DFT results

monolayer PtSSe stacked on monolayer WSeTe by r2SCAN+rVV10 => binding energy 16.11 meV/Å², spacing 3.695 Å, interface dipole 0.155 eV
monolayer In2Se3-tet stacked on monolayer GeI2 by r2SCAN+rVV10 => binding energy 10.86 meV/Å², spacing 3.644 Å, interface dipole 0.044 eV